Ca2AsI (space group R-3m), holes by HSE06 + spin-orbit coupling -> thermopower S with 1e+18 carriers/cm³ at 900 K 734 μV/K, thermopower S with 1e+19 carriers/cm³ at 900 K 537 μV/K, thermopower S with 1e+20 carriers/cm³ at 900 K 347 μV/K, thermopower S with 1e+21 carriers/cm³ at 900 K 193 μV/K
Ag2In2Te3S (space group C2), electrons by HSE06 + spin-orbit coupling -> thermopower S with 1e+18 carriers/cm³ at 900 K -361 μV/K, thermopower S with 1e+19 carriers/cm³ at 900 K -181 μV/K, thermopower S with 1e+20 carriers/cm³ at 900 K -69 μV/K
GeNiTi (space group Pnma, no. 62), n-type carriers by r2SCAN + spin-orbit coupling (remark: The undoped crystal's own electrons and holes change the coefficient by 10 μV/K or more up to 10²⁰ per cm³ at 300 K, up to 10²¹ at 600 K and up to 10²¹ at 900 K, and the second set's often at heavier doping and lower temperature too. Those values hang on the overlap, and on giving electrons and holes the same relaxation time. HSE06 gives these bands no gap) -> thermopower S with 1e+18 carriers/cm³ at 900 K -34 μV/K, thermopower S with 1e+19 carriers/cm³ at 900 K -35 μV/K, thermopower S with 1e+20 carriers/cm³ at 900 K -39 μV/K, thermopower S with 1e+21 carriers/cm³ at 900 K -68 μV/K
Ca₂Ir₂Si (space group C2/c, no. 15), free holes by r2SCAN + spin-orbit coupling (remark: The undoped crystal's own electrons and holes change the coefficient by 10 μV/K or more up to 10²¹ per cm³ at 300 K, up to 10²¹ at 600 K and up to 10²¹ at 900 K, and the second set's often at heavier doping and lower temperature too. Those values, of which some even have their sign reversed, hang on the overlap, and on giving electrons and holes the same relaxation time. HSE06 gives these bands no gap) -> thermopower S with 1e+18 carriers/cm³ at 900 K -20 μV/K, thermopower S with 1e+19 carriers/cm³ at 900 K -20 μV/K, thermopower S with 1e+20 carriers/cm³ at 900 K -20 μV/K, thermopower S with 1e+21 carriers/cm³ at 900 K -18 μV/K
B₂Ir₂Zn (space group I4/mmm, no. 139), n-type carriers by r2SCAN + spin-orbit coupling (remark: The undoped crystal's own electrons and holes change the coefficient by 10 μV/K or more up to 10²¹ per cm³ at 300 K, up to 10²¹ at 600 K and up to 10²¹ at 900 K, and the second set's often at heavier doping and lower temperature too. Those values, of which some even have their sign reversed, hang on the overlap, and on giving electrons and holes the same relaxation time. r2SCAN can close a real gap. HSE06 gives these bands no gap) -> thermopower S with 1e+18 carriers/cm³ at 900 K 7 μV/K, thermopower S with 1e+19 carriers/cm³ at 900 K 7 μV/K, thermopower S with 1e+20 carriers/cm³ at 900 K 5 μV/K, thermopower S with 1e+21 carriers/cm³ at 900 K -13 μV/K
BiGaRh₂S₆ (space group P2₁/m, no. 11), n-type carriers by r2SCAN + spin-orbit coupling (remark: The undoped crystal's own electrons and holes change the coefficient by 10 μV/K or more up to 10¹⁸ per cm³ at 600 K and up to 10¹⁹ at 900 K, and the second set's often at heavier doping and lower temperature too. Those values hang on the gap, and on giving electrons and holes the same relaxation time. r2SCAN usually makes a gap too narrow. HSE06 gives these bands a gap of 1.55 eV) -> thermopower S with 1e+18 carriers/cm³ at 900 K -158 μV/K, thermopower S with 1e+19 carriers/cm³ at 900 K -459 μV/K, thermopower S with 1e+20 carriers/cm³ at 900 K -322 μV/K, thermopower S with 1e+21 carriers/cm³ at 900 K -134 μV/K
Ga₂Ta₃ (space group P4/mbm, no. 127), n-type carriers by HSE06 + spin-orbit coupling -> thermopower S with 1e+18 carriers/cm³ at 900 K 21 μV/K, thermopower S with 1e+19 carriers/cm³ at 900 K 21 μV/K, thermopower S with 1e+20 carriers/cm³ at 900 K 21 μV/K, thermopower S with 1e+21 carriers/cm³ at 900 K 22 μV/K
CaF₈Mg₂Zn (space group Cmmm, no. 65), n-type carriers by r2SCAN + spin-orbit coupling -> thermopower S with 1e+18 carriers/cm³ at 900 K -562 μV/K, thermopower S with 1e+19 carriers/cm³ at 900 K -365 μV/K, thermopower S with 1e+20 carriers/cm³ at 900 K -178 μV/K